Simulation summary

formula & space group & method & total magnetic moment [μB/formula unit] \\
\hline
RbCuS & P63/mmc & DFT (PBE) & 0.00 \\